Within PBEsol, Cu2C2N2SeO [P3m1] is found to have a unit cell volume (Z = 2) of 270.7 Å³. Within PBE+U, Mn2BiNa3O6 [Fddd, no. 70] is found to have a unit cell volume of 1213 Å³ and a number of formula units Z of 8. Within r²SCAN0, La4Ba3O9 [R3, no. 146] is found to have a unit cell volume (hexagonal axes) of 940.3 Å³ and a number of formula units Z of 3. Within r²SCAN, VTi3B4 [Cm, no. 8] is found to have a cell volume V (16 atoms) of 162.7 Å³. Within r²SCAN, LiSrVO4 (lithium strontium vanadate) [I-4, no. 82] is found to have a volume of the unit cell of 191.5 Å³, a number of atoms in the cell of 14 and a volume per atom of 13.68 Å³. Ti6TeSe [Pm-3, no. 200] was studied in r²SCAN, where its unit cell volume equals 132.6 Å³, its number of formula units Z equals 1 and its volume per atom equals 16.58 Å³. Within vdW-DF3-opt1, IrNbP [P-62m, no. 189] is found to have a volume of the unit cell (Z = 3) of 130.5 Å³. In2Ag3La [Cmmm, no. 65] was studied in PBEsol, where its cell volume (12 atoms) equals 263.1 Å³. Within HSE06+D3(BJ), GaInAt6 [C2, no. 5] is found to have a conventional cell volume of 610.8 Å³ and a number of formula units Z of 2. Within r²SCAN, Si5C3 [P-43m] is found to have a unit cell volume (Z = 1) of 100.2 Å³ and a volume per atom of 12.52 Å³. W3O7N [Amm2, no. 38] was studied in r²SCAN, where its unit cell volume equals 295.0 Å³ and its number of atoms in the cell equals 22. NbCoO4 [C2/m, no. 12] was studied in PET-OMAD-S (machine-learned potential), where its volume of the conventional unit cell (24 atoms) equals 278.7 Å³ and its volume per atom equals 11.61 Å³. Within r²SCAN, In8Mg7CuF40 [P-1, no. 2] is found to have a volume of the unit cell (Z = 1) of 733.0 Å³ and a volume per atom of 13.09 Å³. Ga3CoMn4 [Im-3m, no. 229] was studied in r²SCAN, where its unit cell volume (16 atoms) equals 221.1 Å³. Mg2CsCl5 [C2, no. 5] was studied in r²SCAN0, where its volume of the unit cell (16 atoms) equals 514.2 Å³ and its volume per atom equals 32.13 Å³. Li2Pd3B [P4332] was studied in MS2, where its volume of the unit cell equals 306.2 Å³ and its number of atoms in the cell equals 24. Li4PdAu3 [Im-3m] was studied in r²SCAN, where its conventional cell volume (16 atoms) equals 229.3 Å³. AlCuAg [P-6m2, no. 187] was studied in r²SCAN-L, where its unit-cell volume equals 44.48 Å³ and its number of atoms in the cell equals 3. Within HSE06, SnHf4C2Se [P-6m2, no. 187] is found to have a cell volume V (Z = 1) of 132.7 Å³ and a volume per atom of 16.59 Å³. Bi2PbLi2 [I4mm, no. 107] was studied in r²SCAN+rVV10, where its conventional cell volume (Z = 2) equals 245.1 Å³ and its volume per atom equals 24.51 Å³. UO8H7P3 [P212121, no. 19] was studied in r²SCAN, where its unit cell volume (Z = 4) equals 905.2 Å³ and its volume per atom equals 11.91 Å³. Sc5Si6 [Cmcm, no. 63] was studied in r²SCAN, where its unit cell volume (Z = 4) equals 777.0 Å³. Within WC, KN3 [P4/mmm] is found to have a cell volume (4 atoms) of 69.21 Å³. Within WC, Ba2LaBiO6 [R-3] is found to have a unit-cell volume (hexagonal axes, Z = 3) of 513.2 Å³ and a volume per atom of 17.11 Å³.